DFT results

## CdHg₂Se₂S [Cmc2₁]
DD-RSH-CAM results
calculated Eg (DD-RSH-CAM): 0.89 eV

## SmNaSe₂ [R-3m]
DD-RSH-CAM results
remark: 4f levels left out
calculated Eg (DD-RSH-CAM): 3.01 eV

## In₄Sb₂Se₉ [P2₁/m]
DD-RSH-CAM results
calculated Eg (DD-RSH-CAM): 1.68 eV